Computed values

## TlCeMo2O8 in P-3m1
r2SCAN+U results
magnetisation: 0.047 T

## TaCrCo in Amm2, #38
r²SCAN results
magnetisation: 0.51 T
spin polarisation at Fermi level: -21 %

## ZnCrSnSe<sub>4</sub> in Imma, #74
r²SCAN results
magnetisation: 0.21 T
spin polarisation at Fermi level: 36 %

## Zr<sub>4</sub>MnIr<sub>3</sub> in I4/mmm, #139
r²SCAN results
magnetisation: 0.25 T
spin polarisation at Fermi level: -10 %

## Ca<sub>4</sub>GeBr<sub>5</sub> in C2/m, #12
r2SCAN+rVV10 results
magnetisation: 0.006 T
spin polarisation at Fermi level: -78 %

## Cs2Ni2PuS4 in C2/m
r²SCAN results
magnetisation: 0.10 T
spin polarisation at Fermi level: 100 %

## CsSrNp<sub>2</sub>O<sub>7</sub> in P4/mmm, #123
r²SCAN results
magnetisation: 0.058 T

## Rb<sub>2</sub>VCl<sub>6</sub> in Immm, #71
r2SCAN+U+rVV10 results
magnetisation: 0.050 T

## Ba<sub>8</sub>Pd<sub>3</sub>Au in R-3m, #166
r2SCAN+rVV10 results
magnetisation: 0.016 T
spin polarisation at Fermi level: 29 %

## TaCo<sub>3</sub> in R-3m, #166
r²SCAN results
magnetisation: 0.46 T
spin polarisation at Fermi level: -91 %

## EuGeSbO<sub>6</sub> in P312, #149
r²SCAN results
magnetisation: 0.62 T

## Ra<sub>2</sub>Os<sub>7</sub>O<sub>18</sub> in P-1, #2
r²SCAN results
magnetisation: 0.044 T
spin polarisation at Fermi level: -23 %

## MnNiPdAl in I-4m2, #119
r²SCAN results
magnetisation: 1.02 T
spin polarisation at Fermi level: -10 %

## Rb6HgF12 in R-3
r²SCAN results
magnetisation: 0.055 T
spin polarisation at Fermi level: 100 %

## C<sub>22</sub>H<sub>26</sub>Br<sub>2</sub>CuN<sub>2</sub>O<sub>4</sub> in P-1, #2
r2SCAN+rVV10 results
magnetisation: 0.021 T

## Rb<sub>4</sub>Ce<sub>3</sub>CrS<sub>8</sub> in R-3m, #166
r2SCAN+rVV10 results
magnetisation: 0.16 T
spin polarisation at Fermi level: 100 %

## FeNi<sub>7</sub> in Fm-3m, #225
r²SCAN results
magnetisation: 1.09 T
spin polarisation at Fermi level: -67 %

## orthorhombic Ce2USe5 in Pnma
r2SCAN+rVV10 results
magnetisation: 0.23 T

## Cs<sub>4</sub>K<sub>2</sub>CuSi<sub>2</sub>O<sub>8</sub> in P4<sub>2</sub>/mnm, #136
r2SCAN+U results
magnetisation: 0.035 T

## tetragonal Cs2UI2Br4 in I4/mmm
r2SCAN+U results
magnetisation: 0.060 T

## VPdPt<sub>2</sub> in P4/mmm, #123
r²SCAN results
magnetisation: 0.26 T
spin polarisation at Fermi level: 71 %

## LiCu<sub>3</sub>MnS<sub>4</sub> in P-43m, #215
r²SCAN results
magnetisation: 0.22 T
spin polarisation at Fermi level: 100 %

## K<sub>2</sub>MnSb<sub>2</sub>Se<sub>6</sub> in C2/m, #12
r2SCAN+rVV10 results
magnetisation: 0.13 T
spin polarisation at Fermi level: 34 %

## NbRuRhCu in Pmmm, #47
r²SCAN results
magnetisation: 0.10 T
spin polarisation at Fermi level: -46 %

## Ba<sub>2</sub>SrBiO<sub>6</sub> in R-3, #148
r²SCAN results
magnetisation: 0.067 T
spin polarisation at Fermi level: -100 %

## Li<sub>2</sub>PbNpBr<sub>8</sub> in P-1, #2
r2SCAN+U results
magnetisation: 0.088 T

## Tl3Sc2CrTe6 in C2/m
r2SCAN+rVV10 results
magnetisation: 0.099 T
spin polarisation at Fermi level: 77 %

## Fe<sub>6</sub>GaGe in P4/mmm, #123
r²SCAN results
magnetisation: 1.78 T
spin polarisation at Fermi level: 20 %

## BaCu<sub>2</sub>RhF<sub>8</sub> in C2/m, #12
r2SCAN+U results
magnetisation: 0.068 T
spin polarisation at Fermi level: -100 %

## CaBePu<sub>2</sub>N<sub>4</sub> in Cmcm, #63
r²SCAN results
magnetisation: 0.86 T
spin polarisation at Fermi level: 100 %

## Co<sub>2</sub>Be in I4/mmm, #139
r²SCAN results
magnetisation: 1.14 T
spin polarisation at Fermi level: -35 %

## RbPdTeO6 in P312
r²SCAN results
magnetisation: 0.078 T
spin polarisation at Fermi level: -99 %